With r2SCAN meta-GGA, we obtain for Cr₃SnC (Pm3̄m, #221) a unit cell volume (5 atoms) of 67.95 Å³.
With DFT-LDA, we obtain for BiAs₃SeTe₅ (Cm, #8) a conventional cell volume of 559.5 Å³ and a number of atoms in the cell of 20.